Calculated properties

Ba₃CdNb₂O₉ in P-3m1 by DFT (r2SCAN) => unit cell volume 218.7 Å³, number of atoms in the cell 15, volume per atom 14.58 Å³